Simulation summary

## Ca(100) on CaGa₂As₂(101̄4)
r2SCAN+rVV10 with HSE06 band edges results
remark: this method failed a lab check: a barrier's change between two metals on one substrate
n-type barrier height: 0.589 eV
p-type barrier height: -0.186 eV

## SnAs (R3m), sheet, 2 layers
rMS-RPBEl results
calculated Eg: 0.62 eV

## Sr3Zn2Al4 (C2/m)
r2SCAN results
spectral position of the reflectivity minimum: 440 nm
reflectance at the dip: 51 %

## tantalum diarsenide (C2/m, #12), Zr_Ta, 10% Zr-doped
r2SCAN results
unit cell dimension a: 9.401 angstrom
unit cell dimension b: 3.409 angstrom
lattice parameter c: 7.847 angstrom
mean distance between the dopant and its 11 nearest neighbours: 2.908 angstrom
per-atom volume change ΔV/V0: 0.995 %

## LaMg₂MnH₈ (P3̄m1, #164)
r2SCAN results
distance to the convex hull: 0.0 meV/atom
atomisation energy per atom: 2.87 eV/atom
crystallographic density Dx: 3.77 g/cm3

## KMnP (P4/nmm, #129)
r2SCAN results
distance to the convex hull: 0.0 meV/atom
atomisation energy per atom: 3.19 eV/atom
crystallographic density Dx: 3.04 g/cm3

## LaYAl₄ (F4̄3m, #216)
r2SCAN results
crystallographic density Dx: 4.35 g/cm3
signed distance to the hull of all other phases (positive above): 28 meV/atom
atomisation energy per atom: 4.27 eV/atom
electronic density of states at the Fermi level N(EF): 0.81 per eV per atom

## MgCdSe₂ (Cm, #8)
r2SCAN+rVV10 results
average Bader volume of Mg: 6.9 Å^3
average Bader volume of Cd: 21.8 Å^3
average Bader volume of Se: 40.1 Å^3